formula; symmetry; system; method; result
Cs3TeO3F3; R3; -; r2SCAN meta-GGA; in-plane (ab) hole effective mass 12 m_0
AlCrMoO6; P4_2nm; -; r2SCAN+U; "average Bader volume per Al atom 3.2 Å3; average Bader volume per Cr atom 7.6 Å3; average Bader volume per Mo atom 8.3 Å3; average Bader volume per O atom 11.8 Å3"
KSO2Br; Pmmn; rhodium atom occupying a sulfur lattice site (Rh_S); r2SCAN+rVV10, against HSE06's band edges; "donor transition level below the conduction band minimum 1.60 eV; acceptor level above the VBM 2.30 eV; ionization energy of the deepest defect level, measured from the nearer band edge 1.09 eV"
Mn5Ge; Cmmm; -; revTPSS; net magnetic moment μ 0.00 Bohr magnetons per atom